- SrSn2Bi2 (P2_1/m, monoclinic): r2SCAN+rVV10 unscreened plasma energy of free electrons 3.15 eV, least unscreened plasma energy over polarisations 2.33 eV, lowest plasmon 12.90 eV, plasmonic quality −ε1/ε2 at 633 nm 0.39, sunlight absorbed by an opaque piece 34 %, daylight through a 10 nm film 17 %
- Pt2P (Cmc2_1, orthorhombic): r²SCAN unscreened plasma energy of free electrons 3.01 eV, least unscreened plasma energy over polarisations 2.35 eV, lowest plasmon 20.23 eV, sunlight absorbed by an opaque piece 45 %, daylight through a 10 nm film 21 %, width of hyperbolic range 0.00 eV